First-principles data

Li<sub>4</sub>YMgP<sub>3</sub> in No. 160 by r²SCAN+rVV10 -> total magnetic moment 0.00 μB per formula unit
AgPtCl<sub>6</sub> in No. 15 by r²SCAN+rVV10 -> total spin moment 0.00 μB/formula unit
Fe<sub>2</sub>Ga in No. 180 by r2SCAN meta-GGA -> total magnetic moment 5.00 μB per formula unit
Ge<sub>2</sub>RuNbO<sub>6</sub> in No. 146 by rVV10 (remark: another spin order may be lower) -> net magnetic moment 0.99 μB per formula unit